interfacial boron impurity on silicon lattice sites, Er₃Si₅(112̄1) on Si(001), 1.69·10¹⁴ at./cm² by DFT (r2SCAN) (remark: another sort of site lies lower; a lone dopant may differ; an idealized interface; this method failed its lab check) → n-type Schottky barrier height 0.56 eV, valence-band Schottky barrier 0.22 eV
C₁₅H₁₅N₅O₂ (P1̄, No. 2) by r2SCAN+rVV10 → m*_DOS (electrons) 10 m_e, Nc at 300 K 8.4e+20 cm^-3, CB1–CB2 separation 0.16 eV, hole mass 5.8 m_e, hole density-of-states effective mass 8.6 m_e, effective density of states at the valence band edge at 300 K 6.3e+20 cm^-3